Simulation summary

crystal & symmetry & theory & result \\
\hline
Ga2ZnAu3 & P4/mmm & r²SCAN & volume 17 Å³/atom \\
Cs3K2LiSb2 & R-3m & PBEsol & hole mass (harmonic mean over directions) 1.301 m_e; shear modulus (Hill average) 7.08 GPa; Young's modulus (Hill average) 17.94 GPa; elastic constant C11 27.41 GPa; elastic constant C12 8.87 GPa \\